## NbSe3 (space group P21/m)
G₀W₀@r2SCAN results
τ_e at 2 eV (G₀W₀): 5.2 fs
electron IMFP at 2 eV (G0W0): 0.8 nm
quasihole lifetime at 2 eV from one-shot GW: 9.3 fs
inelastic mean free path (IMFP) of 2 eV holes from G₀W₀: 2.2 nm

## Li3AuTl2 (space group P4/mmm)
G₀W₀@r2SCAN results
τ_e at 2 eV (G₀W₀): 6.2 fs
electron IMFP at 2 eV (G0W0): 8.2 nm
electron IMFP at 5 eV (G0W0): 2.1 nm
quasihole lifetime at 2 eV from one-shot GW: 5.3 fs
inelastic mean free path (IMFP) of 2 eV holes from G₀W₀: 4.2 nm